{"formula": "Al4P2AsSb", "sg": "R3m", "case": "(11-20)-oriented surface, 10.1 Å thick", "xc": "HSE06", "theoretical bandgap energy [eV]": 1.0}